Computed values

Calculations on Ga2PAs (P3m1) with r2SCAN yield a volume of the unit cell of 257.6 Å³ and a number of formula units Z of 3.